DFT results

According to r2SCAN+SOC, conduction electrons in In1 S3 Si1 (C2/m, no. 12) has a thermoelectric power at 600 K and a carrier density of 1e+18 cm⁻³ of -613 uV/K, a thermoelectric power at 600 K and a carrier density of 1e+19 cm⁻³ of -416 uV/K, a thermoelectric power at 600 K and a carrier density of 1e+20 cm⁻³ of -230 uV/K and a thermoelectric power at 600 K and a carrier density of 1e+21 cm⁻³ of -112 uV/K.